First-principles data

crystal; symmetry; method; remark; result
trigonal Os7IrB2; P3m1; PBE; -; "cell volume (Z = 1) 127.9 Å³; volume per atom 12.79 Å³"
orthorhombic Pb2ZnS2Se; Cmc21; r2SCAN; -; cell volume (Z = 4) 693.7 Å³
monoclinic As4SeS3Br4; Cm; BEEF-vdW; -; cell volume (24 atoms) 719.3 Å³
RbCrP2Se3S4; C2; r2SCAN+rVV10; -; cell volume (22 atoms) 563.4 Å³
rhombohedral NiRu(BO3)2; R-3; r2SCAN+U; -; "cell volume (hexagonal axes) 270.9 Å³; number of formula units Z 3"
Rb4LiI5; R-3m; PBEsol; -; "cell volume (hexagonal axes) 1300 Å³; number of atoms in the cell 30"
tetragonal CaLaMnO4; I4mm; r2SCAN+U; -; "cell volume 180.9 Å³; number of formula units Z 2"
MgSiSbP; I212121; r2SCAN; -; "cell volume (16 atoms) 400.0 Å³; volume per atom 25.00 Å³"
tetragonal Ti2Fe; I4/mmm; r2SCAN+rVV10; -; "cell volume 83.60 Å³; number of formula units Z 2"
cubic perovskite CaSnO3; Pm-3m; r2SCAN; -; "cell volume 64.94 Å³; number of atoms in the cell 5; volume per atom 12.99 Å³"
monoclinic ordered Ge0.8Sn0.1Si0.1; Cm; PBEsol; -; "cell volume (20 atoms) 470.9 Å³; volume per atom 23.54 Å³"
WP2Se7; C2; r2SCAN+rVV10; -; "cell volume 2143 Å³; number of atoms in the cell 80"
CaFe8In4V2O24; P-3m1; r2SCAN+U; -; "cell volume 472.3 Å³; number of atoms in the cell 39; volume per atom 12.11 Å³"
monoclinic SrCr4S7; P21; r2SCAN; -; "cell volume (Z = 4) 906.2 Å³; volume per atom 18.88 Å³"
tetragonal MnNi2; I41/amd; PET-OMat-S (machine-learned potential); -; "cell volume 277.3 Å³; number of atoms in the cell 24"
orthorhombic VMn2B4; Immm; r2SCAN; -; cell volume (Z = 2) 114.2 Å³
trigonal Sc4TiMnCo6; P-3m1; r2SCAN; doubtful; cell volume (12 atoms) 174.8 Å³
hexagonal TiWAlC; P-6m2; PET-MAD-S 1.6 (machine-learned potential); -; "cell volume 107.0 Å³; number of formula units Z 2"
rhombohedral Ga3Al2N3P2; R3m; HISS; -; "cell volume (hexagonal axes) 423.3 Å³; number of atoms in the cell 30"
tetragonal HfGeO4; I41/a; PBEsol; -; cell volume (24 atoms) 246.9 Å³
GdFe2B2; I4/mmm; PBEsol; -; cell volume (Z = 2) 120.6 Å³
triclinic Y2NpPuO8; P-1; r2SCAN+U; -; cell volume (12 atoms) 152.4 Å³
tetragonal SrSnP; P4/nmm; PBEsol; -; cell volume (6 atoms) 166.2 Å³
tetragonal Pt2CoAl3; P4/mmm; PET-OMAD-S (machine-learned potential); -; cell volume (6 atoms) 79.53 Å³
monoclinic Rb2PdF4; C2/m; r2SCAN+rVV10; -; "cell volume 264.0 Å³; number of atoms in the cell 14"
monoclinic ordered Ga0.75Al0.25P0.5As0.5; Cm; PBE; -; "cell volume 355.4 Å³; number of atoms in the cell 16; volume per atom 22.21 Å³"
tetragonal PtB; I4/mmm; BEEF-vdW; -; "cell volume (8 atoms) 112.0 Å³; volume per atom 14.00 Å³"
Sr2HfZrO6; Pmm2; PBE; -; "cell volume 144.1 Å³; number of atoms in the cell 10"
orthorhombic Ta2S5; Cmmm; PBE; -; "cell volume 342.2 Å³; number of atoms in the cell 14"
K2GaO2F; P-3m1; PBE0; -; "cell volume 81.63 Å³; number of formula units Z 1"
rhombohedral SrAu2Ga; R-3m; LDA; -; "cell volume (hexagonal axes, Z = 3) 268.7 Å³; volume per atom 22.39 Å³"
Hf2VO6; P42/mnm; r2SCAN+U; -; "cell volume 209.3 Å³; number of atoms in the cell 18"